Calculated properties

Calculations on Ti2FeRu3Rh2B2 in P2/m with r²SCAN yield a unit-cell volume (20 atoms) of 248.6 Å³.